Computed values

orthorhombic Co2Pd in Immm, orthorhombic by MEAM (force field) → cell volume 74.75 Å³, number of formula units Z 2
monoclinic Ba3Ag2Si2 in C2/m, monoclinic by r2SCAN meta-GGA → cell volume V (14 atoms) 440.6 Å³
orthorhombic YFe2C2 in Fddd, orthorhombic by r2SCAN meta-GGA → cell volume 442.4 Å³, number of formula units Z 8
trigonal Sn3SiGe5C9 in P31m, trigonal by SevenNet-0 (machine-learned potential) → cell volume (Z = 1) 242.5 Å³, volume per atom 13.47 Å³